DFT results

[r2SCAN+rVV10 with HSE06 band edges] tetragonal In₂CdGeAs₄ (space group I4̄2m, No. 121), Al replacing Ge: (0/1-) CTL above the VBM = 0.02 eV, (0/1-) CTL below the CBM = 0.45 eV